Simulation summary

Formula; Symmetry; Method; Remark; Result
Ba3Al10GeO20; C2/m; r2SCAN; -; volume of the unit cell (Z = 2) 835.7 Å³
FeHgLi2F7; No. 74; PBE+U; -; volume of the unit cell (44 atoms) 561.0 Å³
CuPd2V; No. 139; r2SCAN; -; "volume of the unit cell 110.2 Å³; number of formula units Z 2"
Co4Fe3Ge; No. 123; LAK; -; "volume of the unit cell 97.41 Å³; number of atoms in the cell 8; volume per atom 12.18 Å³"
Ta2PdSe6; No. 12; r2SCAN+rVV10; -; "volume of the unit cell 401.6 Å³; number of atoms in the cell 18"
Pb4S2SeTe; Pm; rev-vdW-DF2; -; "volume of the unit cell 237.3 Å³; number of formula units Z 1"
Au5Sr; No. 191; LDA; doubtful: the k-mesh, or the interpolation on it, may be too coarse; volume of the unit cell (Z = 1) 122.5 Å³
MnNa2Ge2Se6; No. 140; PBE0; -; "volume of the unit cell 1239 Å³; number of atoms in the cell 44"
layered perovskite Ti2La2O7; No. 4; vdW-DF-cx; -; "volume of the unit cell 550.9 Å³; number of formula units Z 4"
Zn4Si2O7(OH)2·H2O; Imm2; PBEsol; -; "volume of the unit cell 458.0 Å³; number of atoms in the cell 40"
MoHg2TlF6; No. 71; r2SCAN+U; -; volume of the unit cell (Z = 2) 428.8 Å³
Be2CdSe3; No. 43; r2SCAN; -; "volume of the unit cell 1969 Å³; number of formula units Z 16"